First-principles data

crystal & space group & case & functional & minimum vertical separation between the two highest valence bands near the VBM (HSE06) [eV] & averaged effective mass of the heavier carrier type with the HSE06 hybrid functional [m₀] \\
\hline
CsAgTe & C2/m & carriers: both & HSE06 & 0.35 & 0.52 \\